Lu4Hf3O12 (space group P-1, #2) by r²SCAN => unit cell volume 240.0 Å³, number of formula units Z 1